When LaSc3Zn2 (space group P4/mmm) is calculated with r²SCAN, the shear modulus is 39.9 GPa, the Young's modulus is 97.0 GPa, the Poisson ratio is 0.22, the density is 5.00 g/cm³, the hydrostatic bulk modulus is 56.9 GPa and the universal anisotropy index is 0.51.
We ran r2SCAN+rVV10 on TaNb4Sb2 (space group I4/mmm) and found that its shear modulus is 47 GPa and its Young's modulus is 117 GPa.
Experimentally, Na3Mg(CO3)2Cl (Fd-3) has a density of 2.38 g/cm³ (northupite). When Na3Mg(CO3)2Cl (space group Fd-3) is calculated with r²SCAN, the shear modulus is 33.8 GPa, the Young's modulus is 83.9 GPa, the Poisson ratio is 0.24, the density is 2.41 g/cm³, the hydrostatic bulk modulus is 54.1 GPa and the universal anisotropy index is 0.11.
When ZrRhCu (space group Cmcm) is calculated with r²SCAN, the shear modulus is 53.2 GPa, the Young's modulus is 144 GPa, the Poisson ratio is 0.36, the density is 8.86 g/cm³, the hydrostatic bulk modulus is 168 GPa and the universal anisotropy index is 0.32.
When Nb3Si (Ti3P type, P42/n) is measured, the density is 7.52 g/cm³ (from lattice parameters). When Cr3Si-type Nb3Si is calculated with r²SCAN, the shear modulus is 77.3 GPa, the Young's modulus is 203 GPa, the Poisson ratio is 0.32, the density is 7.69 g/cm³, the hydrostatic bulk modulus is 185 GPa and the universal anisotropy index is 0.06.
When Ti3Ir2In3 (space group P-62m) is calculated with r²SCAN, the shear modulus is 74.4 GPa, the Young's modulus is 192 GPa, the Poisson ratio is 0.29, the density is 10.3 g/cm³, the hydrostatic bulk modulus is 150 GPa and the universal anisotropy index is 0.11.
When Li5AsO (space group Pnma) is calculated with r2SCAN+rVV10, the shear modulus is 36 GPa and the Young's modulus is 86 GPa.
We ran r2SCAN+rVV10 on orthorhombic germanium monosulfide (space group Pnma) and found that its shear modulus is 24 GPa and its Young's modulus is 56 GPa.
We ran r²SCAN on Zn2Ga5Al (space group Immm) and found that its shear modulus is 9.2 GPa, its Young's modulus is 26.4 GPa, its Poisson ratio is 0.43, its density is 6.35 g/cm³, its hydrostatic bulk modulus is 66.3 GPa and its universal anisotropy index is 1.7.
When Mg3Sn (space group P63/mmc) is calculated with r²SCAN, the shear modulus is 14.8 GPa, the Young's modulus is 40.1 GPa, the Poisson ratio is 0.36, the density is 3.59 g/cm³, the hydrostatic bulk modulus is 47.2 GPa and the universal anisotropy index is 0.70.
When CsNaTe (space group P4/nmm) is calculated with r2SCAN+rVV10, the shear modulus is 7.4 GPa, the Young's modulus is 19.6 GPa, the Poisson ratio is 0.31, the density is 3.97 g/cm³, the hydrostatic bulk modulus is 17.5 GPa and the universal anisotropy index is 1.1.
When HfS2 (hafnium disulfide) (space group P-3m1) is calculated with r²SCAN, the shear modulus is 21 GPa and the Young's modulus is 49 GPa.
We ran r²SCAN on RhCu2Zn6 (space group C2/m) and found that its shear modulus is 44.0 GPa, its Young's modulus is 119 GPa, its Poisson ratio is 0.35, its density is 8.72 g/cm³, its hydrostatic bulk modulus is 129 GPa and its universal anisotropy index is 2.3.
When Sc3IrAl3Si2 (space group P-62m) is calculated with r²SCAN, the shear modulus is 88.9 GPa, the Young's modulus is 214 GPa, the Poisson ratio is 0.20, the density is 5.02 g/cm³, the hydrostatic bulk modulus is 120 GPa and the universal anisotropy index is 0.15.
When KAg4In8 (space group I4/mmm) is calculated with r²SCAN, the shear modulus is 19 GPa and the Young's modulus is 50 GPa.
We ran r2SCAN+U on BaCo3(P2O7)2 (space group P21/c) and found that its shear modulus is 46.4 GPa, its Young's modulus is 119 GPa, its Poisson ratio is 0.28, its density is 4.13 g/cm³, its hydrostatic bulk modulus is 89.7 GPa and its universal anisotropy index is 0.25.
We ran r²SCAN on Hf36GaSn18P17 (space group P-3m1) and found that its shear modulus is 25 GPa and its Young's modulus is 70 GPa.
When ZnRh2O4 (space group Fd-3m) is calculated with r2SCAN+rVV10, the shear modulus is 61 GPa and the Young's modulus is 167 GPa.
We ran r²SCAN on ordered In0.8Ga0.2N (space group Cmc21) and found that its shear modulus is 65 GPa and its Young's modulus is 170 GPa.
When Ta2WCu (space group P4/mmm) is calculated with r²SCAN, the shear modulus is 58.3 GPa, the Young's modulus is 161 GPa, the Poisson ratio is 0.38, the density is 15.9 g/cm³, the hydrostatic bulk modulus is 219 GPa and the universal anisotropy index is 0.23.
When Ru4Ga3Sn (space group P4/mmm) is calculated with r²SCAN, the shear modulus is 91.5 GPa, the Young's modulus is 241 GPa, the Poisson ratio is 0.31, the density is 10.7 g/cm³, the hydrostatic bulk modulus is 216 GPa and the universal anisotropy index is 0.02.
We ran r2SCAN+U on Cr3O5 (space group C2/c) and found that its shear modulus is 115 GPa, its Young's modulus is 293 GPa, its Poisson ratio is 0.27, its density is 4.96 g/cm³, its hydrostatic bulk modulus is 212 GPa and its universal anisotropy index is 0.42.
When Ni5Ir3 (space group Cmmm) is calculated with r²SCAN, the shear modulus is 120 GPa, the Young's modulus is 312 GPa, the Poisson ratio is 0.30, the density is 15.1 g/cm³, the hydrostatic bulk modulus is 259 GPa and the universal anisotropy index is 0.80.
We ran r2SCAN+rVV10 on AgCuCdSnTe4 (space group I-4) and found that its shear modulus is 16 GPa and its Young's modulus is 44 GPa.
When Ni6ZnSb (space group P-6m2) is calculated with r²SCAN, the shear modulus is 75.7 GPa, the Young's modulus is 200 GPa, the Poisson ratio is 0.32, the density is 9.49 g/cm³, the hydrostatic bulk modulus is 188 GPa and the universal anisotropy index is 0.21.
When HfPd6Pt (space group P4/mmm) is calculated with r²SCAN, the shear modulus is 65.7 GPa, the Young's modulus is 177 GPa, the Poisson ratio is 0.35, the density is 13.6 g/cm³, the hydrostatic bulk modulus is 197 GPa and the universal anisotropy index is 1.2.
We ran r²SCAN on MnPt7Si2 (space group I4/mmm) and found that its shear modulus is 77.8 GPa, its Young's modulus is 209 GPa, its Poisson ratio is 0.34, its density is 16 g/cm³, its hydrostatic bulk modulus is 223 GPa and its universal anisotropy index is 0.40.
We ran r²SCAN on bixbyite-type thulium(III) sulfide and found that its shear modulus is 31 GPa and its Young's modulus is 82 GPa.
When Ba2MnTiO6 (space group Fm-3m) is calculated with r2SCAN+U, the shear modulus is 119 GPa, the Young's modulus is 291 GPa, the Poisson ratio is 0.22, the density is 6.38 g/cm³, the hydrostatic bulk modulus is 176 GPa and the universal anisotropy index is 0.17.
When Ge4W3N9 (space group P-6m2) is calculated with r²SCAN, the shear modulus is 76 GPa and the Young's modulus is 184 GPa.
When Ga4Te3 (space group Pnnm) is calculated with r2SCAN+rVV10, the shear modulus is 26 GPa and the Young's modulus is 62 GPa.
When Y2CuAl3 (space group P63/mmc) is calculated with r²SCAN, the shear modulus is 60 GPa and the Young's modulus is 147 GPa.